Computed values

Formula; Symmetry; Functional; Remark; Energy relative to the P-4m2 order with 22% unlike pairs [meV/atom]
tetragonal Hg3S2Se; I-4m2; hybrid DFT (HSE06); doubtful: it includes the strain energy of another functional's geometry; 0.669